Calculated properties

orthorhombic Al1 Cu1 S1 Se1 (I212121), silicon on the aluminum site (Si_Al)
functional: DD-RSH-CAM
transition level (1+/1-) above Ev: 2.63 eV
transition level (1+/1-) below Ec: 0.72 eV